DFT results

Calculations on tetragonal Sr2Ti2Sb2OF2 (I4/mmm) with SevenNet-l3i5 (machine-learned potential) yield a volume of the conventional unit cell of 362.2 Å³ and a number of formula units Z of 2.

Calculations on monoclinic ScGaO3 (C2/m) with DFT-PBE yield a volume of the conventional unit cell (20 atoms) of 243.7 Å³.